Calculated properties

[SCAN] T′-La2PdO4: volume of the conventional unit cell (Z = 2) = 206.5 Å³, volume per atom = 14.75 Å³
[PBE] orthorhombic HfNbTi2Si4 (Pmmm, No. 47): volume of the conventional unit cell = 126.3 Å³, number of formula units Z = 1
[rMS-RPBEl] NbPt2Al3 (P4/mmm): volume of the conventional unit cell (6 atoms) = 91.08 Å³
[PET-MAD-S 1.6 (machine-learned potential)] β-W-type Nb3In: volume of the conventional unit cell = 150.5 Å³, number of atoms in the cell = 8
[r²SCAN+D3(BJ)-ATM] tetragonal HfSiO4 (P4/nbm, No. 125): volume of the conventional unit cell (Z = 2) = 114.8 Å³, volume per atom = 9.563 Å³
[SCAN] chalcopyrite MgSiN2 (I-42d, No. 122): volume of the conventional unit cell = 167.9 Å³, number of atoms in the cell = 16
[r²SCAN+rVV10] trigonal BiInTe3 (P3m1, No. 156): volume of the conventional unit cell (5 atoms) = 181.9 Å³
[SevenNet-l3i5 (machine-learned potential)] rhombohedral GaAl3NAs3 (R3m, No. 160): volume of the conventional unit cell (hexagonal axes) = 488.3 Å³, number of formula units Z = 3
[PBEsol] hexagonal KMgAs (P63mc, No. 186): volume of the conventional unit cell (Z = 2) = 194.3 Å³
[PBEsol] trigonal Pb3Hg5S6Se2 (P3m1, No. 156): volume of the conventional unit cell = 465.9 Å³, number of atoms in the cell = 16
[r2SCAN] trigonal GaAlN2 (P3m1, No. 156): volume of the conventional unit cell = 130.8 Å³, number of formula units Z = 3
[PBEsol] monoclinic TiSi2O6 (C2, No. 5): volume of the conventional unit cell (Z = 2) = 263.4 Å³
[r2SCAN] monoclinic Ba3Pb2MgO8 (Pm, No. 6): volume of the conventional unit cell = 233.9 Å³, number of atoms in the cell = 14
[r²SCAN+U+rVV10] TiN2O6 (P-1): volume of the conventional unit cell = 977.8 Å³, number of formula units Z = 8
[PET-MAD-S 1.6 (machine-learned potential)] cubic NaRa2O6Br (Fm-3m, No. 225): volume of the conventional unit cell (40 atoms) = 567.5 Å³, volume per atom = 14.19 Å³
[r2SCAN] PdRhO2 (P63/mmc): volume of the conventional unit cell (8 atoms) = 96.32 Å³, volume per atom = 12.04 Å³
[B3LYP] monoclinic Zn16O15N (Cm, No. 8): volume of the conventional unit cell (64 atoms) = 787.2 Å³
[r2SCAN] cubic CuTe2 (Pa-3, No. 205): volume of the conventional unit cell (Z = 4) = 292.4 Å³
[HSE06] monoclinic GeSi5 (C2/m, No. 12): volume of the conventional unit cell = 492.5 Å³, number of formula units Z = 4
[r2SCAN] monoclinic CuPd2F6 (P21/c, No. 14): volume of the conventional unit cell (18 atoms) = 236.9 Å³
[HISS] hexagonal Ti4GePN2 (P-6m2, No. 187): volume of the conventional unit cell = 97.03 Å³, number of formula units Z = 1
[HSE06] rhombohedral HfMoC2 (R3m, No. 160): volume of the conventional unit cell (hexagonal axes) = 135.2 Å³, number of atoms in the cell = 12
[HSE12s] monoclinic Fe5Pd (P2/m, No. 10): volume of the conventional unit cell (6 atoms) = 84.65 Å³
[PBE] NiAl (P-6m2): volume of the conventional unit cell = 25.17 Å³, number of atoms in the cell = 2